Q: What does r2SCAN meta-GGA give for CaPtN (P42/mmc) (under biaxial strain of +1.5% in the (110) plane)?
A: The lowest optical phonon at the zone centre (negative if imaginary) is 56.56 cm⁻¹.

Q: What does r2SCAN meta-GGA give for La2HfCo (Pnma)?
A: The permittivity at 633 nm (ε1) is -6.4 and the permittivity at 633 nm (ε2) is 24.

Q: What does r2SCAN meta-GGA give for YAl3O6 (C2/c)?
A: The density is 4.14 g/cm³, the energy above competing phases is 42 meV/atom and the cohesive energy is 6.64 eV/atom.

Q: What does r2SCAN meta-GGA give for Ba2Sr2MnFeTa2O12 (C2/m)?
A: The formation energy is -2.96 eV/atom.

Task: estimate the r2SCAN meta-GGA result for SrAu10In (Pmmm).
Answer: unscreened plasma energy of free electrons 4.73 eV, least unscreened plasma energy over polarisations 4.03 eV, plasmonic quality −ε1/ε2 at 633 nm 0.61, sunlight absorbed by an opaque piece 33 %, daylight through a 10 nm film 35 % and width of hyperbolic range 0.00 eV

Q: What does HSE06 hybrid DFT give for Na2U(PO4)2 (P-3)?
A: The sizes of the largest moments within atomic spheres (U) is 1.71 μB.

Q: What does r2SCAN meta-GGA give for MoNiPd4 (P2/m)?
A: The unscreened plasma energy of free electrons is 4.70 eV, the least unscreened plasma energy over polarisations is 2.92 eV, the lowest plasmon is 8.73 eV, the plasmonic quality −ε1/ε2 at 633 nm is 0.41, the sunlight absorbed by an opaque piece is 28 % and the daylight through a 10 nm film is 14 %.

Task: estimate the r2SCAN meta-GGA result for CaLa2SnO6 (R3).
Answer: shear modulus 47 GPa and Young's modulus 125 GPa

Task: estimate the r²SCAN+SOC result for Ta2MnFe3 (R-3m).
Answer: spin magnetisation 1.09 T

Task: estimate the HSE06 hybrid DFT result for LaGa6 (P4/mmm).
Answer: lowest optical phonon at the zone centre (negative if imaginary) -61.78 cm⁻¹

Task: estimate the r²SCAN+rVV10 with HSE06 band edges result for CsF(110) covered by AlSb(110), fit 4.
Answer: valence offset (film less substrate) 3.99 eV and conduction offset (film less substrate) -1.80 eV

Task: estimate the r2SCAN meta-GGA result for Sc2PdCuAl4 (Amm2).
Answer: bulk modulus 110 GPa